Computed values

| crystal | symmetry | theory | remark | result |
|---|---|---|---|---|
| Zn<sub>3</sub>GeO<sub>4</sub> | R3m, rhombohedral | rev-vdW-DF2 | - | unit cell volume (hexagonal axes) 298.9 Å³; number of formula units Z 3; volume per atom 12.46 Å³ |
| La<sub>5</sub>AsSe<sub>4</sub> | I4/mmm, tetragonal | r2SCAN+rVV10 | - | unit cell volume (Z = 2) 567.2 Å³; volume per atom 28.36 Å³ |
| Co<sub>2</sub>Pt | Pnma, orthorhombic | r2SCAN | - | unit cell volume (12 atoms) 150.4 Å³ |
| TaW<sub>4</sub>Al<sub>6</sub> | Amm2, orthorhombic | PBEsol | - | unit cell volume 335.3 Å³; number of formula units Z 2 |
| NaHgP | P6<sub>3</sub>/mmc, hexagonal | r2SCAN+rVV10 | - | unit cell volume (Z = 2) 134.0 Å³; volume per atom 22.33 Å³ |
| TaNb5Si2 | P-4m2 | PBEsol | - | unit cell volume (8 atoms) 129.8 Å³; volume per atom 16.22 Å³ |
| TaWTi<sub>6</sub>C<sub>8</sub> | P2/m, monoclinic | PBEsol | - | unit cell volume 161.1 Å³; number of atoms in the cell 16 |
| Pb<sub>4</sub>Se<sub>3</sub>S | Pm-3m, cubic | WC | - | unit cell volume 227.0 Å³; number of atoms in the cell 8; volume per atom 28.37 Å³ |
| RbSbO<sub>2</sub> | C2/c, monoclinic | vdW-DF2 | - | unit cell volume (16 atoms) 356.4 Å³; volume per atom 22.28 Å³ |
| NaLu(SO<sub>4</sub>)<sub>2</sub> | I-4, tetragonal | r2SCAN | - | unit cell volume (Z = 2) 255.6 Å³ |
| Cs<sub>2</sub>SnPbSb<sub>2</sub> | Pm, monoclinic | PET-MAD-S 1.6 (machine-learned potential) | - | unit cell volume (Z = 1) 254.8 Å³ |
| Mo<sub>2</sub>SSe<sub>3</sub> | P3m1, trigonal | GFN1-xTB (tight binding) | doubtful: it relaxed to a cell whose proportions differ from the given one's by over 8% | unit cell volume 235.2 Å³; number of atoms in the cell 12 |